formula; space group; method; result
GeSi5; P2/m; DFT-LDA; "unit cell volume 238.8 Å³; number of formula units Z 2"
ZrPd2Sb; P6_3/mmc; AM05; "unit-cell volume 145.4 Å³; number of formula units Z 2; volume per atom 18.17 Å³"